First-principles data

Formula	Space group	Method	Remark	Enthalpy of formation [eV atom⁻¹]	measured
SrAs₂O₆	P6₃/mcm, No. 193	r2SCAN meta-GGA	-	-1.93	-
Sr₂Zn₃Ga₄Si	P4̄m2, No. 115	DFT (PBEsol)	-	-0.36	-
Ti6CN5	C2/m	r2SCAN meta-GGA	-	-1.81	-
SrZn₆Si₂	P4/mmm, No. 123	r2SCAN meta-GGA	-	-0.14	-
L12 MnNi₃	Pm3̄m, No. 221	DFT-LDA	doubtful: it includes the strain energy of another functional's geometry	0.00	-
hexavanadium tridecaoxide	C2/m, No. 12	revPBE+D3	-	-2.16	formation enthalpy -1062 kcal/mol (298 K)
Ho₃InN	Pm3̄m, No. 221	r2SCAN meta-GGA	-	-1.21	-
YAg₄₀Sb₇S₃₂	Cm, No. 8	r2SCANh	-	-0.26	-
AuCrS₄	P2/m, No. 10	r2SCAN meta-GGA	-	-0.45	-
9R Li	R-3m	r2SCAN meta-GGA	-	0.00	-
LuHBr₂	P6₃/mmc, No. 194	vdW-DF-C09	-	-1.84	-
Zr3Pt2	P-3m1	PET-MAD-S 1.6 (machine-learned potential)	doubtful: it relaxed to a cell whose proportions differ from the given one's by over 8%	-0.79	-
Sn₂Ti₂S₃Te₅	P3m1, No. 156	r2SCAN+rVV10	-	-0.48	-
Ti₂Mo₂Pt	I4/mmm, No. 139	rMS-RPBEl	-	-0.55	-
PdCu₂Si	I4/mmm, No. 139	WC	doubtful: it includes the strain energy of another functional's geometry	-0.25	-
Cs₃KOs₂O₈	P3̄m1, No. 164	r2SCAN meta-GGA	-	-1.53	-
ZrGeO4	I41/a	HSE06 hybrid DFT	-	-2.66	-
Tl₅SrTiVS₈	P2₁, No. 4	r2SCAN+rVV10	-	-1.03	-
K2TlPdF6	C2/m	r2SCAN meta-GGA	-	-2.22	-
Na₃In(PO₄)₂	C2/m, No. 12	r2SCAN meta-GGA	-	-2.38	-
Rb4Pd3Br10	I4/mmm	r2SCAN+rVV10	-	-1.18	-
Ba₃In₂Si₂	Immm, No. 71	r2SCAN meta-GGA	-	-0.52	-
ScAg₅Si	P4/mmm, No. 123	DFT-LDA	-	0.00	-
rock-salt yttrium(III) nitride	-	DFT (PBEsol)	-	-1.85	formation enthalpy -71.5 kcal/mol, or -1.55 eV/atom (fcc, 298 K)